Computed values

Task: estimate the DFT (r2SCAN) result for YMgPt$_{6}$ (#123).
Answer: wavelength of the reflectance dip 630 nm and reflectance at the dip 50 %

Task: estimate the DFT (r2SCAN) result for BaCaAg$_{4}$In$_{2}$ (#166).
Answer: wavelength of the reflectance dip 400 nm and reflectance at the dip 35 %

Task: estimate the r2SCAN+rVV10 result for zinc tin antimonide (#115).
Answer: wavelength of the reflectance dip 610 nm and reflectance at the dip 39 %

Task: estimate the DFT (r2SCAN) result for PdAl4Si (R-3m).
Answer: wavelength of the reflectance dip 560 nm and reflectance at the dip 53 %

Q: What does DFT (r2SCAN) give for BaPd3Sn (Imma)?
A: The wavelength of the reflectance dip is 620 nm and the reflectance at the dip is 48 %.

Q: What does DFT (r2SCAN) give for D03 Fe$_{3}$Ni?
A: The wavelength of the reflectance dip is 420 nm and the reflectance at the dip is 50 %.

Q: What does DFT (r2SCAN) give for ZrPt2Cu (P4/mmm)?
A: The wavelength of the reflectance dip is 410 nm and the reflectance at the dip is 44 %.

Q: What does DFT (r2SCAN) give for Ca$_{2}$Au$_{3}$Ge (#25)?
A: The wavelength of the reflectance dip is 540 nm and the reflectance at the dip is 47 %.

Q: What does DFT (r2SCAN) give for Ta$_{2}$V$_{3}$Ge (#166)?
A: The wavelength of the reflectance dip is 700 nm and the reflectance at the dip is 55 %.

Q: What does DFT (r2SCAN) give for HfRu$_{2}$Zn (#123)?
A: The wavelength of the reflectance dip is 560 nm and the reflectance at the dip is 43 %.

Q: What does DFT (r2SCAN) give for Hf$_{3}$Co$_{2}$Ir (#123)?
A: The wavelength of the reflectance dip is 700 nm and the reflectance at the dip is 42 %.

Q: What does DFT (r2SCAN) give for InSn$_{4}$Bi (#12)?
A: The wavelength of the reflectance dip is 720 nm and the reflectance at the dip is 76 %.